Simulation summary

r2SCAN+U run on trigonal Mg5VO6 [P-3m1, trigonal] finished: conventional cell volume = 112.9 Å³, number of atoms in the cell = 12
SevenNet-l3i5 (machine-learned potential) run on rhombohedral SrBi2ZrO6 [R3, rhombohedral] finished: conventional cell volume (hexagonal axes, Z = 3) = 488.2 Å³, volume per atom = 16.27 Å³
r2SCAN run on tetragonal CaPtN [P4_2/mmc, tetragonal] finished: conventional cell volume = 100.9 Å³, number of formula units Z = 2
PBEsol run on MgHgSeTe [R3m] finished: conventional cell volume (hexagonal axes) = 739.8 Å³, number of atoms in the cell = 24
SevenNet-0 (machine-learned potential) run on trigonal Pb2SnS3 [P-3m1, trigonal] finished: conventional cell volume (Z = 1) = 158.4 Å³
r2SCAN run on hexagonal ruthenium metal [P6_3/mmc, hexagonal] finished: conventional cell volume (4 atoms) = 54.37 Å³
r2SCAN+rVV10 run on InSbTe4 [C2/m] finished: conventional cell volume = 373.3 Å³, number of atoms in the cell = 12
r2SCAN run on trigonal CeSc2In9(BO3)12 [P312, trigonal] finished: conventional cell volume = 639.6 Å³, number of formula units Z = 1
RPBE run on Au [Fm-3m] finished: conventional cell volume = 73.84 Å³, number of atoms in the cell = 4
r2SCAN+rVV10 run on Cd3MnTe4 [Pmm2] finished: conventional cell volume = 269.0 Å³, number of atoms in the cell = 8, volume per atom = 33.63 Å³
r2SCAN run on Eu2Ge2O7 [C2/m] finished: conventional cell volume = 324.1 Å³, number of atoms in the cell = 22
r2SCAN run on CePdIn4 [Cmcm] (remark: doubtful) finished: conventional cell volume (24 atoms) = 570.5 Å³